DFT results

Within PET-MAD-S 1.6 (machine-learned potential), a Ge dopant on a P site (site 1 of 4) in ordered AlP0.625Sb0.375 in Amm2 (1 of 20 replaced) is found to have a substitution energy of 1.74 eV.